Crystal & Space group & Method & TDDFT reflectance at 58.4 nm [%] & TDDFT reflectance at 30.4 nm [%] & Attenuation length at a wavelength of 58.4 nm from time-dependent DFT [nm] & Attenuation length at a wavelength of 30.4 nm from time-dependent DFT [nm] \\
\hline
VRaS3 & P6_3/mmc, #194 & DFT-LDA & 23.1 & 0.19 & 9.0 & 76.8 \\
Be4PtIr4Ru & P4/mmm, #123 & r2SCAN meta-GGA & 29.7 & 1.94 & 4.9 & 16.3 \\
BeOs5W2B2 & P4/mbm, #127 & r2SCAN meta-GGA & 40.7 & 0.96 & 4.4 & 19.0 \\
RhMo11 & Immm, #71 & DFT-LDA & 33.4 & 6.98 & 5.8 & 4.6 \\
half-Heusler PtScSb & F-43m, #216 & r2SCAN meta-GGA & 3.6 & 1.66 & 21.0 & 10.5 \\